DFT results

K2NaSbS4 (space group I-42m, tetragonal) by PBE+D4 → cell volume 425.1 Å³, number of formula units Z 2, volume per atom 26.57 Å³
Gd5Rh11 (space group F-43m) by r²SCAN → cell volume 3381 Å³, number of formula units Z 12, volume per atom 17.61 Å³
Tl2Ga2AlSb5 (space group R3m) by PBEsol → cell volume (hexagonal axes) 954.0 Å³, number of atoms in the cell 30
iron (space group I4/mmm, tetragonal) by r²SCAN → cell volume (2 atoms) 22.73 Å³
NbWMo4 (space group Cmmm, orthorhombic) by vdW-DF-cx → cell volume (12 atoms) 189.4 Å³
Y3In3ZrTe8 (space group R-3m) by PET-OMAD-S (machine-learned potential) → cell volume (hexagonal axes) 1470 Å³, number of atoms in the cell 45
C4Cl3CoO4Ge (space group R3, rhombohedral) by PET-OMAD-S+D3(BJ) (machine-learned potential) → cell volume (hexagonal axes, 39 atoms) 732.9 Å³
CaLa2HfP4 (space group P2/m, monoclinic) by r²SCAN → cell volume (Z = 1) 193.0 Å³
cubic BaZrO3 (space group Pm-3m) by SCAN → cell volume 73.88 Å³, number of formula units Z 1
HfV2S2Se4 (space group P3m1, trigonal) by rVV10 → cell volume 194.6 Å³, number of formula units Z 1, volume per atom 21.62 Å³
ZrCoNi2P (space group Pmmn) by r²SCAN+rVV10 → cell volume 259.4 Å³, number of atoms in the cell 20
YTiInAl (space group P4mm, tetragonal) by PBEsol (remark: not the ground state) → cell volume (4 atoms) 82.44 Å³
Ta3MoNi2N (space group Fd-3m, cubic) by r²SCAN → cell volume (112 atoms) 1495 Å³
B2NAs (space group P-6m2, hexagonal) by LDA → cell volume 51.16 Å³, number of formula units Z 1, volume per atom 12.79 Å³
Ba2SrCaS4 (space group Cmmm, orthorhombic) by vdW-DF-C09 → cell volume 460.1 Å³, number of formula units Z 2
Gd(SeO4)Cl (space group C2/m) by r²SCAN → cell volume (Z = 4) 461.4 Å³, volume per atom 16.48 Å³
Ti3ZnIn2 (space group P4/mmm) by r²SCAN → cell volume 106.2 Å³, number of formula units Z 1
Ca2InBiAs (space group P21/m, monoclinic) by r²SCAN+rVV10 → cell volume (10 atoms) 280.7 Å³
RuSnSi2As5 (space group P4mm, tetragonal) by r²SCAN+rVV10 → cell volume 184.6 Å³, number of atoms in the cell 9
CsRbSrSe2O8 (space group R3m, rhombohedral) by WC → cell volume (hexagonal axes, 39 atoms) 660.7 Å³
ZrPtAl (space group P-62m, hexagonal) by rSCAN (remark: doubtful: it relaxed to a cell whose proportions differ from the given one's by over 8%) → cell volume (Z = 3) 159.3 Å³
Pb2ZnSnSe4 (space group P2/m, monoclinic) by MACE-MPA-0 (machine-learned potential) → cell volume 212.5 Å³, number of formula units Z 1
ordered BiAl0.75Ga0.25O3 (space group P-1, triclinic) by OFR2 → cell volume (20 atoms) 220.5 Å³, volume per atom 11.03 Å³
LuAgF4 (space group P4/mmm, tetragonal) by LDA → cell volume 77.89 Å³, number of formula units Z 1